Crystal & Space group & Case & Functional & Computed band gap [eV] \\
\hline
Sc3AlN4 & R-3m & +1% biaxial strain in the (0001) plane & HSE & 1.22 \\